Computed values

Crystal  Space group  Case  Theory  Remark  Defect formation enthalpy ΔH<sub>f</sub> [eV]
orthorhombic K<sub>2</sub>LiSb  Cmcm, No. 63  neutral Li vacancy (VLi), 32-atom cell, from the pure elements  DFT (r2SCAN)  doubtful  1.57